Simulation summary

1. C12H10MgO5S(11-1) (space group #15), terminated by H (out of CH3), with H, half a layer of H, C, O, CO, CH2 (out of CH3) and MgH3 beneath, from the bulk band edges: HSE CBM depth below vacuum 1.42 eV